According to r2SCAN with HSE06 band edges, Cl_O in Sr2Bi2O7 (space group Imma) (8h position, fractional coordinates 0, 0.09, 0.27) (remark: further charges may be stable) has a transition level below conduction band (+1/0) of 0.01 eV.
At the DFT-HSE06 level, Hf_In in InP shows a transition level below conduction band (+1/0) of 0.00 eV.
According to DFT-HSE06, In vacancy in InAl4Sb5 (space group Imm2) (remark: further charges may be stable) has a transition level below conduction band (+1/-1) of 1.19 eV, a transition level below conduction band (-1/-2) of 1.11 eV, a transition level above valence band (-2/-3) of 0.97 eV and a transition level below conduction band (-2/-3) of 0.63 eV.
According to r2SCAN with HSE06 band edges, Ta_Hf in Hf3N4 (space group C2/m) (on the 4i (0.23, 0, 0.73) site) (remark: further charges may be stable) has a transition level below conduction band (+1/0) of 0.00 eV.
At the DD-RSH-CAM level, S vacancy in RuPS (space group P21/c) shows a transition level below conduction band (+2/+1) of 0.91 eV, a transition level above valence band (+1/0) of 0.44 eV, a transition level below conduction band (+1/0) of 0.61 eV, a transition level above valence band (0/-1) of 0.71 eV and a transition level below conduction band (0/-1) of 0.34 eV.
According to DD-RSH-CAM, Te vacancy in α-As2Te3 (space group C2/m) (site 4i at 0.47 0 0.71) (remark: further charges may be stable) has a transition level below conduction band (+2/0) of 0.15 eV.
At the r2SCAN with HSE06 band edges level, v_Sr in scheelite-type SrMoO4 (remark: further charges may be stable) shows a transition level below conduction band (+1/0) of 4.25 eV, a transition level above valence band (-1/-2) of 1.48 eV and a transition level below conduction band (-1/-2) of 3.77 eV.
At the r2SCAN with HSE06 band edges level, v_W in Mg3WO6 (space group R-3) (3b site (0, 0, 0.5)) shows a transition level below conduction band (+4/+3) of 3.85 eV, a transition level above valence band (-1/-2) of 2.09 eV, a transition level below conduction band (-1/-2) of 2.72 eV, a transition level above valence band (-2/-4) of 3.14 eV and a transition level below conduction band (-2/-4) of 1.67 eV.
According to r2SCAN with HSE06 band edges, O_i in beta-Mg2P2O7 has a transition level below conduction band (+2/+1) of 7.18 eV, a transition level above valence band (+1/0) of 1.01 eV, a transition level below conduction band (+1/0) of 6.48 eV, a transition level above valence band (0/-1) of 2.86 eV and a transition level below conduction band (0/-1) of 4.64 eV.